Computed values

With r2SCAN, we obtain for MnFeB (space group Ima2, orthorhombic) a unit cell volume of 113.0 Å³ and a number of atoms in the cell of 12.

Calculations on L12 Ni<sub>3</sub>Ge with LDA yield a unit cell volume of 42.36 Å³, a number of formula units Z of 1 and a volume per atom of 10.59 Å³.

Calculations on BaIrTe<sub>3</sub> (space group Pnma, orthorhombic) with r2SCAN yield a unit cell volume of 613.4 Å³ and a number of formula units Z of 4.

With r2SCAN, we obtain for SrGaGeH (space group P3m1) a unit cell volume of 76.86 Å³, a number of formula units Z of 1 and a volume per atom of 19.22 Å³.

Calculations on Tl(NH<sub>3</sub>)<sub>2</sub>F (space group C2/c, monoclinic) with r²SCAN+rVV10 yield a unit cell volume of 416.0 Å³ and a number of atoms in the cell of 40.

With r2SCAN, we obtain for Ti2GeSeS4 (space group P21/m) a unit cell volume (16 atoms) of 343.0 Å³.

Calculations on niobium gallium carbide MAX phase with r2SCAN yield a unit cell volume of 115.6 Å³ and a number of formula units Z of 2.

With PBEsol, we obtain for Ga3Al2N3As2 (space group Cm) a unit cell volume of 296.2 Å³, a number of formula units Z of 2 and a volume per atom of 14.81 Å³.

With PBE, we obtain for LaRu<sub>3</sub>B<sub>2</sub> (space group P6/mmm, hexagonal) a unit cell volume (Z = 1) of 82.30 Å³.

With r²SCAN+rVV10, we obtain for Ba<sub>5</sub>Bi<sub>3</sub> (space group P6<sub>3</sub>/mcm, hexagonal) a unit cell volume (16 atoms) of 705.9 Å³.

Calculations on ThHfN<sub>2</sub> (space group I4<sub>1</sub>/amd, tetragonal) with r2SCAN yield a unit cell volume (Z = 4) of 231.4 Å³ and a volume per atom of 14.46 Å³.

With PBE, we obtain for YSeH (space group P-6m2, hexagonal) a unit cell volume (3 atoms) of 50.11 Å³.